DFT results

When EuIn2As2 (P63/mmc) is calculated with revPBE, the conventional cell volume (Z = 2) is 293.7 Å³.
We ran PET-MAD-S 1.6 (machine-learned potential) on NbMoW₅ (Cm) and found that its conventional cell volume is 226.7 Å³ and its number of formula units Z is 2.
We ran r²SCAN+rVV10 on Zn₂P₃Cl (C2/c) and found that its volume of the unit cell is 456.5 Å³ and its number of formula units Z is 4.
We ran PET-MAD-S 1.6 (machine-learned potential) on Pb₂Cd₂SSe₃ (Pm) and found that its unit cell volume is 202.9 Å³ and its number of formula units Z is 1.
We ran EAM (force field) on Ta₃W₂Ti (P4/mmm) and found that its unit-cell volume (Z = 1) is 102.5 Å³.
When CoZnO₂ (P6̄m2) is calculated with LDA, the cell volume is 42.62 Å³, the number of formula units Z is 1 and the volume per atom is 10.66 Å³.
We ran PBEsol on HfWN2 (C2/m) and found that its unit cell volume (Z = 6) is 258.0 Å³ and its volume per atom is 10.75 Å³.
We ran r²SCAN on orthorhombic CaVO₃ and found that its volume of the conventional unit cell is 213.2 Å³, its number of formula units Z is 4 and its volume per atom is 10.66 Å³.
We ran LDA on Mg2MoN2Br (P-6m2) and found that its cell volume is 82.51 Å³ and its number of atoms in the cell is 6.
When FeGaO₃ (R32) is calculated with MACE-MPA-0 (machine-learned potential) (remark: not the ground state), the cell volume (hexagonal axes) is 310.1 Å³, the number of atoms in the cell is 30 and the volume per atom is 10.34 Å³.
We ran r²SCAN on MoGe (P6̄m2) and found that its unit-cell volume is 31.67 Å³ and its number of atoms in the cell is 2.
We ran r²SCAN+rVV10 on PrPmIn₂Te₄ (P2/m) and found that its volume of the conventional unit cell is 278.9 Å³ and its number of formula units Z is 1.